{"compound": "anti-CdI2-type Ag2F", "system": "(0001)-oriented surface, outermost layer half a layer of F, subsurface Ag", "method": "r2SCAN", "scalar surface stress ½ Tr f (positive if tensile) [N/m]": -0.2}
{"compound": "BaPt2Sn2", "space_group": "P21/m", "system": "(100) surface, ending in Sn over Pt", "method": "r2SCAN", "scalar surface stress ½ Tr f (positive if tensile) [N/m]": 1.5}
{"compound": "orthorhombic BaSr2Ga4", "space_group": "No. 71", "system": "(0 1 3)-oriented surface, outermost layer half a layer of Ba, subsurface Ga", "method": "r2SCAN", "scalar surface stress ½ Tr f (positive if tensile) [N/m]": 0.0}
{"compound": "orthorhombic Zr3InC", "space_group": "No. 63", "system": "(0 1 0)-oriented surface, outermost layer half a layer of In, subsurface 2 Zr", "method": "r2SCAN", "scalar surface stress ½ Tr f (positive if tensile) [N/m]": 2.7}
{"compound": "tetragonal CuHg2GaSe4", "space_group": "No. 121", "system": "(1 0 1)-oriented surface, outermost layer half a layer of Cu, subsurface Se", "method": "r²SCAN+rVV10", "scalar surface stress ½ Tr f (positive if tensile) [N/m]": 0.0}
{"compound": "Cu2BeSiTe4", "space_group": "I-42m", "system": "(101) surface, ending in half a plane of Be over Te", "method": "r²SCAN+rVV10", "scalar surface stress ½ Tr f (positive if tensile) [N/m]": 0.1}
{"compound": "orthorhombic YNiGa2", "space_group": "No. 63", "system": "(0 0 1)-oriented surface, outermost layer Ga, subsurface YNi", "method": "r2SCAN", "scalar surface stress ½ Tr f (positive if tensile) [N/m]": 1.4}
{"compound": "orthorhombic Mg6Ge2Si", "space_group": "No. 71", "system": "(0 1 3)-oriented surface, outermost layer 3 Mg, subsurface Ge2Si", "method": "r2SCAN", "scalar surface stress ½ Tr f (positive if tensile) [N/m]": 0.6}
{"compound": "tetragonal Ho2CdGe2", "space_group": "No. 127", "system": "(1 1 0)-oriented surface, outermost layer half a layer of Cd, subsurface Ho", "method": "r2SCAN", "scalar surface stress ½ Tr f (positive if tensile) [N/m]": 1.1}
{"compound": "Cr3C2", "space_group": "Pnma", "system": "(100) surface, ending in Cr over C", "method": "r2SCAN", "scalar surface stress ½ Tr f (positive if tensile) [N/m]": -1.9}
{"compound": "orthorhombic Ca2PdPtSn4", "space_group": "No. 38", "system": "(0 1 0)-oriented surface, outermost layer Ca2PdPtSn4, subsurface Ca2PdPtSn4", "method": "r2SCAN", "scalar surface stress ½ Tr f (positive if tensile) [N/m]": 1.8}
{"compound": "tetragonal AgHg2InS4", "space_group": "No. 121", "system": "(1 1 0)-oriented surface, outermost layer half a layer of Hg2S2, subsurface AgInS2", "method": "r²SCAN+rVV10", "scalar surface stress ½ Tr f (positive if tensile) [N/m]": 0.3}
{"compound": "tetragonal DyZn12", "space_group": "No. 139", "system": "(1 1 0)-oriented surface, outermost layer half a layer of Zn, subsurface 2 Zn and 2 Zn", "method": "r2SCAN", "scalar surface stress ½ Tr f (positive if tensile) [N/m]": 2.0}
{"compound": "orthorhombic SrAg2SiSe4", "space_group": "No. 23", "system": "(0 0 1)-oriented surface, outermost layer Ag, subsurface 2 Se", "method": "r²SCAN+rVV10", "scalar surface stress ½ Tr f (positive if tensile) [N/m]": 1.4}
{"compound": "monoclinic YScTe3", "space_group": "No. 11", "system": "(1 0 -2)-oriented surface, outermost layer Te, subsurface Te and Sc", "method": "r²SCAN+rVV10", "scalar surface stress ½ Tr f (positive if tensile) [N/m]": 0.4}
{"compound": "orthorhombic Mn2SnS4", "space_group": "No. 65", "system": "(2 0 1)-oriented surface, outermost layer Mn2SnS4, subsurface Mn2SnS4", "method": "r2SCAN", "scalar surface stress ½ Tr f (positive if tensile) [N/m]": 0.6}
{"compound": "Yb2O2Se", "space_group": "P-3m1", "system": "(01-11) surface, ending in O over Yb", "method": "r2SCAN", "scalar surface stress ½ Tr f (positive if tensile) [N/m]": 1.8}
{"compound": "Mn3Nb6O11", "space_group": "P-3m1", "system": "(10-10) surface, ending in half a plane of O over MnO", "method": "r²SCAN+U", "scalar surface stress ½ Tr f (positive if tensile) [N/m]": -0.6}
{"compound": "tetragonal FeCo3Al2", "space_group": "No. 123", "system": "(1 1 0)-oriented surface, outermost layer FeCo3Al2, subsurface FeCo3Al2", "method": "r2SCAN", "scalar surface stress ½ Tr f (positive if tensile) [N/m]": 2.3}
{"compound": "monoclinic CuZn2IrO6", "space_group": "No. 14", "system": "(0 0 1)-oriented surface, outermost layer Zn, subsurface O", "method": "r2SCAN", "scalar surface stress ½ Tr f (positive if tensile) [N/m]": -1.5}
{"compound": "orthorhombic CaMg2Au", "space_group": "No. 63", "system": "(1 0 0)-oriented surface, outermost layer CaMg2Au, subsurface CaMg2Au", "method": "r2SCAN", "scalar surface stress ½ Tr f (positive if tensile) [N/m]": 0.6}
{"compound": "orthorhombic YNiGe2", "space_group": "No. 63", "system": "(0 1 0)-oriented surface, outermost layer Ge, subsurface Y", "method": "r2SCAN", "scalar surface stress ½ Tr f (positive if tensile) [N/m]": 0.8}
{"compound": "rock-salt PbTe", "system": "(1 1 1)-oriented surface, outermost layer half a layer of Pb, subsurface Te", "method": "r²SCAN+rVV10", "scalar surface stress ½ Tr f (positive if tensile) [N/m]": 0.2}
{"compound": "hexagonal Ca2RhAl3", "space_group": "No. 194", "system": "(10-11)-oriented surface, outermost layer half a layer of Rh, subsurface 2 Al", "method": "r2SCAN", "scalar surface stress ½ Tr f (positive if tensile) [N/m]": 0.6}
{"compound": "α-Ca(BH4)2", "space_group": "Fddd", "system": "(011) surface, ending in B over 3 H", "method": "r2SCAN", "scalar surface stress ½ Tr f (positive if tensile) [N/m]": 0.0}
{"compound": "hexagonal Hf2S", "space_group": "No. 194", "system": "(10-11)-oriented surface, outermost layer HfS, subsurface Hf", "method": "r2SCAN", "scalar surface stress ½ Tr f (positive if tensile) [N/m]": 2.7}
{"compound": "HoWB4", "space_group": "Pbam", "system": "(211) surface, ending in HoWB4 over HoWB4", "method": "r2SCAN", "remark": "4f levels left out", "scalar surface stress ½ Tr f (positive if tensile) [N/m]": 2.2}
{"compound": "Ba3ZrS5", "space_group": "I4/mcm", "system": "(112) surface, ending in half a plane of Ba4S2 over 2 S", "method": "r²SCAN+rVV10", "scalar surface stress ½ Tr f (positive if tensile) [N/m]": 0.0}
{"compound": "B2 YbTl", "system": "(1 1 0)-oriented surface, outermost layer YbTl, subsurface YbTl", "method": "r2SCAN", "scalar surface stress ½ Tr f (positive if tensile) [N/m]": 0.8}
{"compound": "Ti5Sn3", "space_group": "P63/mcm", "system": "(10-12) surface, ending in Sn over Ti", "method": "r2SCAN", "scalar surface stress ½ Tr f (positive if tensile) [N/m]": 0.8}
{"compound": "monoclinic LaGaTiO5", "space_group": "No. 15", "system": "(1 1 -2)-oriented surface, outermost layer O, subsurface O and O", "method": "r2SCAN", "scalar surface stress ½ Tr f (positive if tensile) [N/m]": -0.4}
{"compound": "ScCo2Si2", "space_group": "I4/mmm", "system": "(103) surface, ending in Co over Si", "method": "r2SCAN", "scalar surface stress ½ Tr f (positive if tensile) [N/m]": 0.5}